* L12 YbPd3: DFT (r2SCAN) plasma energy 3.35 eV, Fermi velocity v_F (rms) 1.76 ×10⁵ m/s, bulk resistivity × electron mean free path 11.9 ×10⁻¹⁶ Ω m²
* Cs2AgF3 (C2/c): r2SCAN+SOC valence-band spin-splitting energy 0.00 meV, valence-band spin-splitting strength α_v 0.00 eV Å, spin-splitting energy ΔE (CB) 0.00 meV, SOC-induced spin-splitting parameter α (conduction band) 0.00 eV Å
* Ba3Sn2S7 (P21/c): r2SCAN+rVV10 formation energy relative to the convex hull 9 meV/atom, atomization energy per atom 4.49 eV atom⁻¹, mass per unit volume 4.20 g/cm³, formation energy per atom including spin-orbit coupling -1.556 eV atom⁻¹; vs experiment: density 4.21 g/cm³ (monoclinic, calculated from lattice parameters, X-ray)
* RuIrGe2 (Pmc2_1): DFT (r2SCAN) G-modulus 97.1 GPa, Young's modulus E 252 GPa, Poisson coefficient 0.30, mass per unit volume 12.2 g/cm³, bulk modulus B 202 GPa, universal elastic anisotropy (A_U) 0.19
* LiTlNd2Mo4O16 (C2/c), V_Mo, Wyckoff site 8f, x = 0.01, y = 0.25, z = 0.65, optimal growth conditions for forming this defect: r2SCAN with HSE06 band edges formation energy at the VBM for charge state +2 4.15 eV, formation energy at the VBM for charge state +1 3.87 eV, formation energy at the VBM for charge state -1 7.02 eV, formation energy at the VBM for charge state -2 8.78 eV, formation energy at the VBM for charge state -3 10.77 eV, formation energy at the VBM for charge state -5 16.29 eV
* TiMoN (P4/mmm): hybrid DFT (HSE06) density of electronic states g(E) within roughly 0.2 eV on either side of the Fermi level 0.620 states/eV per atom, average v_F 4.936 10⁵ m/s
* BaLaBiNiO6 (P1): r2SCAN+U and HSE06 (remark: signs depend on the cell's orientation) e21 coefficient 0.16 C/m2, e22 coefficient 0.58 C/m2, e23 coefficient 0.20 C/m2, e24 coefficient -0.07 C/m2, e25 coefficient 0.10 C/m2, e26 coefficient -0.23 C/m2
* Ba2Cu2HfS5 (C2/m), evaluated at temperature T = 300 K: DFT (r2SCAN) third-order anharmonic force in classically sampled thermal configurations as a percent of the harmonic force 22, percent 4-phonon contribution to τ⁻¹ of heat-carrying phonons 15, percentage of κ_lat carried by phonon coherences 9
* orthorhombic AgCuS(010) with an orthorhombic SrBi2Ta2O9(100) overlayer: r2SCAN+rVV10 with HSE06 band edges VBO (SrBi2Ta2O9 relative to AgCuS) -2.70 eV, CBO (SrBi2Ta2O9 relative to AgCuS) -0.0935 eV
* monoclinic MnSb2S4 (C2/m), (001) surface, ending in S over Sb, from the bulk band edges: r2SCAN+rVV10 CBM depth below vacuum 3.7 eV
* Cs2LiPaSe4 (P2/m): r2SCAN+SOC valence-band spin-splitting energy 0.00 meV, valence-band spin-splitting strength α_v 0.00 eV Å, spin-splitting energy ΔE (CB) 0.00 meV, SOC-induced spin-splitting parameter α (conduction band) 0.00 eV Å
* C20H20F6O4PS12 (P-1), external pressure of 1.5 GPa: HSE06+D3(BJ) density of electronic states g(E) within roughly 0.4 eV on either side of the Fermi level 0.056 states/eV per atom
* K2Fe2O(AsO4)2 (Pnma): r2SCAN+U heat of formation -1.8 eV atom⁻¹
* La2Ni3Ga6 (P-62m): DFT (r2SCAN) La 5d PDOS at E_F (states/eV/La atom) 0.65, La 4f PDOS at E_F (states/eV/La atom) 0.083, Ni 3d PDOS at E_F (states/eV/Ni atom) 0.47, Ga 4s PDOS at E_F (states/eV/Ga atom) 0.043, Ga 4p PDOS at E_F (states/eV/Ga atom) 0.37
* BiGeSbO6 (P312): DFT (r2SCAN) ordinary refractive index 2.153, index of refraction for c-polarized light 2.152
* HfO2 (hafnium dioxide) (Pbca), conduction electrons: HSE06+SOC Seebeck coefficient at 900 K and a carrier concentration of 1e+18 cm⁻³ -706 μV K⁻¹, Seebeck coefficient at 900 K and a carrier concentration of 1e+19 cm⁻³ -508 μV K⁻¹, Seebeck coefficient at 900 K and a carrier concentration of 1e+20 cm⁻³ -313 μV K⁻¹, Seebeck coefficient at 900 K and a carrier concentration of 1e+21 cm⁻³ -140 μV K⁻¹
* LaAgSnTe3 (P2_1/m): r2SCAN+rVV10 n(Ag 4d) per atom summed over filled states 9.9, mean energy of the filled silver 4d states measured from the valence band edge -4.57 eV, n(La 5d) per atom summed over filled states 1.9, n(La 4f) per atom summed over filled states 0.2, mean energy of the filled lanthanum 4f states measured from the valence band edge -1.64 eV, n(Sn 5s) per atom summed over filled states 1.9
* NiRhSn2 (Pnnm): DFT (r2SCAN) C11 228 GPa, C12 99.8 GPa, C13 97.8 GPa, C22 176 GPa, C23 128 GPa, C33 169 GPa
* Fe5Ir (Cmmm): DFT-PBEsol magnetic moment 2.1 Bohr magnetons per atom
* Ag2BiSbS4 (Imma): r2SCAN shifted to the HSE06 gap static refractive index n(0) 3.89, high-frequency relative permittivity 15.2, index of refraction at 589 nm 4.95, optical birefringence (λ → ∞) 0.058, birefringence at 589 nm 0.356, direct absorption onset at α = 1 μm⁻¹ 1.88 eV
* C14H6F8Si (C2/c): r2SCAN+rVV10 electron effective mass m_e* at 23° from c 1.6 mₑ, effective mass m_n* for electrons 4° away from [101] 2.7 mₑ, effective electron mass in the b direction 44 mₑ
* FeNi4 (I4/m): DFT-PBEsol lowest ω_opt(Γ) (< 0 if imaginary) 203.9 cm-1
* PbBPO5 (lead borophosphate) (P3_121), (11-21) surface: DFT (r2SCAN) surface energy per unit area 0.6 J m-2
* zinc-blende indium(III) phosphide (F-43m): r2SCAN+rVV10 static dielectric constant 12; vs experiment: static permittivity 12.61 (zincblende, infrared reflectance oscillator fit)